According to r²SCAN, trigonal Cd3Se2Te (P3m1) has a lowest zone-center optical phonon frequency (negative if imaginary) of 19.31 cm^-1.

According to r2SCANh, triclinic Ca16Ge15O48Si (P-1) has a calculated energy gap including spin-orbit interaction of 3.87 eV, a density ρ of 5.15 g/cm³ and an energy relative to competing phases of 75 meV/atom.

According to HSE06, the (11-20) surface of Rh2Zn4GeSi (P-6m2) (8.1 Å film) has a calculated energy gap of 0.00 eV.

According to r²SCAN, the (10-10) surface plane of hexagonal lanthanum indate (LaInO3) (P6_3cm) (O-terminated, with LaInO, O and LaInO3 beneath, from the bulk band edges) has an E_vac − E_CBM of 2.74 eV.

At the r2SCAN+U+rVV10 level, monoclinic Cl6CuK2V (C2) shows a Cl 3p electron count per atom (filled states) of 5.6 and a DOS-weighted average of E − E_VBM over occupied Cl 3p states of -3.42 eV.

At the r2SCAN+rVV10 level, trigonal Cl6InNpPb (P-31c) shows a d_NN(Np–Cl) of 2.75 angstrom, a d_NN(Pb–Cl) of 2.89 angstrom and a d_NN(In–Cl) of 3.14 angstrom.

According to r2SCAN-L, Ta3NbV2C6 (P4mm) has a near-Fermi-level density of states (DOS, window half-width ≈ 0.4 eV) of 0.468 states/eV per atom.

At the HSE06 level, the point defect Ge_i in monoclinic GeO4Pd (C2/m) shows a (+3/+4) defect level above the top of the valence band of 1.72 eV and a (+3/+4) defect level below the bottom of the conduction band of 1.39 eV.

According to PBEsol, monoclinic AgAuW16 (C2/m) has a lowest zone-center optical phonon frequency (negative if imaginary) of 49.37 cm^-1.

According to DD-RSH-CAM, the point defect Ce_Al in wurtzite aluminum nitride has a PL band width W(300 K) for electron capture by the +1 state of 0.68 eV.

According to r2SCAN+U+rVV10, trigonal Cl6CsLaMn (P312) has a magnetic moment on the manganese atom of 4.51 μ_B.

At the r²SCAN level, orthorhombic B2GaMn2 (Cmmm) shows a density ρ of 6.72 g/cm³, an energy relative to competing phases of 89 meV/atom, an atomisation energy per atom of 4.62 eV per atom and a density of states at the Fermi energy of 0.29 per eV per atom.

At the r2SCAN shifted to the HSE06 gap level, Ca10Al6Si13N30 (P1) shows a photon energy at which the direct absorption coefficient reaches 1 μm⁻¹ of 4.37 eV, a calculated absorption threshold measured from the band-gap energy of 1.31 eV, a photon energy at which the direct absorption coefficient reaches 10 μm⁻¹ of 5.48 eV, an optical absorption coefficient for vertical transitions at a wavelength of 589 nm of 0.00 per μm and a limiting efficiency of a 0.5-micrometre-thick solar cell based on the direct absorption spectrum of 0.2 %.

According to r²SCAN, orthorhombic Be4OS3 (Pmn2_1) has an average volume per atom of 12.3 Å³/atom.

According to r2SCAN+rVV10, the point defect v_Ho^{0} in rhombohedral BiHo3K4Te8 (R-3m) (Ho-rich) has an unrelaxed defect formation energy of 7.66 eV and a net magnetic moment change without the 4f contribution of 1 μ_B.

At the r²SCAN level, orthorhombic Ag4Ba3Ca3 (Amm2) shows a shear modulus μ of 9.9 GPa, a tensile modulus of 26.2 GPa, a Poisson's ratio σ of 0.32, a density ρ of 4.60 g/cm³, an incompressibility K of 24.2 GPa and a universal elastic anisotropy (A_U) of 1.2.

According to r²SCAN, tetragonal Fe4IrNiSi2 (P-4m2) has a K_0 of 226 GPa.

At the r²SCAN level, orthorhombic GaRhS3 (Pnma) (at 600 kelvin) shows a v_median of heat carriers along the axis of smallest κ of 1.6 km s⁻¹ and a κ-weighted median phonon lifetime for transport along the least conductive direction of 35 ps.

According to r²SCAN, orthorhombic K2Ni3S4 (Fddd) (at 300 kelvin) has an intragranular κ_lat along the a axis (grain size 100 nm) of 2.7 W/(m·K), a lattice thermal conductivity κ_L of an individual 100 nm crystallite along the b axis of 2.9 W/(m·K) and a c-axis lattice thermal conductivity of a single 100 nm grain of 0.34 W/(m·K).

According to r2SCAN + spin-orbit coupling, p-type carriers in monoclinic As2BCs3 (C2/c) has a thermoelectric power at room temperature and a carrier density of 1e+18 cm⁻³ of 692 μV K⁻¹, a thermoelectric power at room temperature and a carrier density of 1e+19 cm⁻³ of 494 μV K⁻¹, a thermoelectric power at room temperature and a carrier density of 1e+20 cm⁻³ of 298 μV K⁻¹ and a thermoelectric power at room temperature and a carrier density of 1e+21 cm⁻³ of 109 μV K⁻¹.

At the r²SCAN level, orthorhombic CrMoZr (Imma) (remark: metallic, and in good metals electrons carry most of the heat) shows a ratio of bulk to shear moduli (K/G) of 2.69, a longitudinal elastic wave velocity (v_l) of 5.36 km s⁻¹, a shear sound velocity of 2.68 km s⁻¹, a Debye sound velocity v_D of 3.00 km s⁻¹, a Debye temperature θ_D of 346 K and a κ_min of 0.90 W/(m·K).

According to HSE12, rhombohedral BaPt3 (R-3m) has a lowest zone-center optical phonon frequency (negative if imaginary) of 16.24 cm^-1.

According to MS-B86bl, monoclinic PtSe4Ta (C2/c) (remark: doubtful: it includes the strain energy of another functional's geometry) has an E_f of -0.40 eV per atom.

According to r²SCAN, tetragonal Hf3Sb (I-4) (remark: metallic, and in good metals electrons carry most of the heat) has a ratio of bulk to shear moduli (K/G) of 2.16, a longitudinal elastic wave velocity (v_l) of 4.01 km s⁻¹, a shear sound velocity of 2.14 km s⁻¹, a Debye sound velocity v_D of 2.39 km s⁻¹, a Debye temperature θ_D of 254 K and a κ_min of 0.58 W/(m·K).

At the HSE06 level, the point defect Be_B in cubic B6O13Zn4 (I-43m) (remark: further charges may be stable) shows a (−1/0) defect level above the top of the valence band of 1.06 eV and a (−1/0) defect level below the bottom of the conduction band of 4.42 eV.

At the r²SCAN level, Ti3Al2 (R-3m) shows a free-carrier plasma energy without interband screening of 3.02 eV, a smallest principal Drude plasma energy ħω_p of 2.94 eV, a lowest bulk plasmon energy of 16.38 eV, a percentage of solar radiation absorbed by an opaque slab of 46 %, a visible light transmission (VLT) through a 10 nm film of 22 % and a width of the hyperbolic region of 0.00 eV.

At the r²SCAN level, orthorhombic Ga8Ni3Pd2 (Cmmm) shows a width of the hyperbolic region of 0.00 eV and an average imaginary part of the interband relative permittivity (800–2500 nm) of 37.

According to r²SCAN, tetragonal As2Ni9Ti (P4/mmm) has a partial DOS of Ti 3d states at E_F per eV and Ti atom of 0.37, a partial DOS of Ni 3d states at E_F per eV and Ni atom of 0.60, a partial DOS of As 4s states at E_F per eV and As atom of 0.031 and a partial DOS of As 4p states at E_F per eV and As atom of 0.52.

According to r²SCAN, trigonal SSe2TeTi2 (P3m1) (remark: doubtful: it includes the strain energy of another functional's geometry) has an E_f of -1.23 eV per atom.

According to r²SCAN, rhombohedral Cu6F6O6W (R-3) has a density ρ of 6.10 g/cm³, an energy relative to competing phases of 89 meV/atom and an atomisation energy per atom of 4.35 eV per atom.

At the r²SCAN level, Pd5PtSn2 (Pbam) shows a free-carrier plasma frequency of 1.54 eV, a root-mean-square Fermi velocity of 2.58 ×10⁵ m/s, a resistivity–mean free path product (ρλ) of 65.6 ×10⁻¹⁶ Ω m², an ω_p,min of 1.43 eV, a largest principal plasma frequency of 1.61 eV and an electrical resistivity times electron mean free path (ρ·λ) for transport along the best axis of 59.9 ×10⁻¹⁶ Ω m².

According to r2SCAN+rVV10, rhombohedral Bi4La8SnTe3 (R-3m) has a ρλ figure of merit along the worst transport axis of 36.5 ×10⁻¹⁶ Ω m².